{"formula": "Hf₂N₄TiVZr₄", "sg": "Imm2, No. 44", "xc": "PBEsol", "cell volume (Z = 2) [Å³]": 345.5}